{"formula": "CsClO3", "sg": "R3m", "xc": "r²SCAN", "highest polar longitudinal frequency [cm-1]": 1016}
{"formula": "Mn5(TeO3)4Cl2", "sg": "P21/c", "xc": "r2SCAN+U+rVV10", "Curie Weiss temperature [K]": -78}